DFT results

Formula & Symmetry & Method & Unit-cell volume [Å³] & Number of atoms in the cell & Volume per atom [Å³] \\
\hline
Cs$_{2}$NaYCl$_{6}$ & Fm-3m & PET-OMAD-S+D3(BJ) (machine-learned potential) & 1151 & 40 & 28.77 \\